ZnPbTe2 (P-4m2); SevenNet-l3i5+D3(BJ) (machine-learned potential); unit cell volume 145.2 Å³; number of atoms in the cell 4
ordered CaS0.5Se0.5 (P4/mmm); PBEsol; unit cell volume (4 atoms) 95.26 Å³; volume per atom 23.81 Å³
CuPt-ordered GaAlAs2; PBE; unit cell volume (hexagonal axes) 283.8 Å³; number of formula units Z 3
CdI2 (P42/nmc); PBEsol+D3(BJ); unit cell volume (Z = 2) 222.4 Å³